[r²SCAN] tetragonal Ir2HfGa (space group P4/mmm): Ir 5d orbital occupancy per atom = 8.0, EF-referenced center of mass of the occupied Ir 5d partial DOS = -3.49 eV, Hf 5d orbital occupancy per atom = 3.0, EF-referenced center of mass of the occupied Hf 5d partial DOS = -4.16 eV, Ga 4s orbital occupancy per atom = 1.1, EF-referenced center of mass of the occupied Ga 4s partial DOS = -8.16 eV
[r²SCAN] LaAgGa3 (space group I-4m2): Ga 4s orbital occupancy per atom = 1.0, EF-referenced center of mass of the occupied Ga 4s partial DOS = -6.89 eV, Ga 4p orbital occupancy per atom = 2.2, EF-referenced center of mass of the occupied Ga 4p partial DOS = -3.11 eV
[r²SCAN] monoclinic Na3Pu2ZrS6 (space group C2/m): Pu 6d orbital occupancy per atom = 2.0, Pu 5f orbital occupancy per atom = 5.4, EF-referenced center of mass of the occupied Pu 5f partial DOS = -1.00 eV, Zr 4d orbital occupancy per atom = 2.6, S 3p orbital occupancy per atom = 4.8, EF-referenced center of mass of the occupied S 3p partial DOS = -3.97 eV
[r²SCAN] tetragonal GdRh2In (space group P4/mmm): In 5s orbital occupancy per atom = 1.0, EF-referenced center of mass of the occupied In 5s partial DOS = -6.71 eV, In 5p orbital occupancy per atom = 2.1, EF-referenced center of mass of the occupied In 5p partial DOS = -3.20 eV
[r2SCAN+rVV10] tetragonal La4GeBi2 (space group I-42d): La 5d orbital occupancy per atom = 2.1, EF-referenced center of mass of the occupied La 5d partial DOS = -1.98 eV, La 4f orbital occupancy per atom = 0.1, EF-referenced center of mass of the occupied La 4f partial DOS = -1.50 eV, Ge 4s orbital occupancy per atom = 1.4, EF-referenced center of mass of the occupied Ge 4s partial DOS = -7.84 eV
[r²SCAN] orthorhombic LaCuAl2 (space group Cmcm): Al 3p orbital occupancy per atom = 2.3, EF-referenced center of mass of the occupied Al 3p partial DOS = -2.30 eV
[r2SCAN+rVV10] triclinic C26H36N4O8Zn (space group P-1): C 2p orbital occupancy per atom = 2.8, VBM-referenced center of mass of the occupied C 2p partial DOS = -4.82 eV, O 2p orbital occupancy per atom = 4.9, VBM-referenced center of mass of the occupied O 2p partial DOS = -3.49 eV
[r²SCAN] monoclinic LiAg2Bi3S6 (space group C2/m): Ag 4d orbital occupancy per atom = 9.9, VBM-referenced center of mass of the occupied Ag 4d partial DOS = -3.34 eV, Bi 6s orbital occupancy per atom = 2.0, VBM-referenced center of mass of the occupied Bi 6s partial DOS = -10.47 eV, Bi 6p orbital occupancy per atom = 2.2, S 3p orbital occupancy per atom = 4.8
[r²SCAN] monoclinic Sr3Cu2Ga4 (space group C2/m): Cu 3d orbital occupancy per atom = 9.7, EF-referenced center of mass of the occupied Cu 3d partial DOS = -3.16 eV, Ga 4s orbital occupancy per atom = 1.4, EF-referenced center of mass of the occupied Ga 4s partial DOS = -6.06 eV, Ga 4p orbital occupancy per atom = 2.7, EF-referenced center of mass of the occupied Ga 4p partial DOS = -1.95 eV
[r2SCAN+rVV10] monoclinic C6H5Cl2N (space group P21/c): C 2p orbital occupancy per atom = 2.7, VBM-referenced center of mass of the occupied C 2p partial DOS = -5.14 eV, H 1s orbital occupancy per atom = 0.6, VBM-referenced center of mass of the occupied H 1s partial DOS = -6.58 eV, N 2p orbital occupancy per atom = 4.1, VBM-referenced center of mass of the occupied N 2p partial DOS = -5.49 eV
[r²SCAN] monoclinic MgIrGa4 (space group C2/m): Ir 5d orbital occupancy per atom = 8.1, EF-referenced center of mass of the occupied Ir 5d partial DOS = -3.33 eV, Ga 4s orbital occupancy per atom = 1.1, EF-referenced center of mass of the occupied Ga 4s partial DOS = -6.85 eV, Ga 4p orbital occupancy per atom = 2.2, EF-referenced center of mass of the occupied Ga 4p partial DOS = -4.15 eV
[r²SCAN] monoclinic HfZr5C5 (space group C2/m): Hf 5d orbital occupancy per atom = 2.8, Zr 4d orbital occupancy per atom = 2.8, C 2p orbital occupancy per atom = 3.3, EF-referenced center of mass of the occupied C 2p partial DOS = -2.86 eV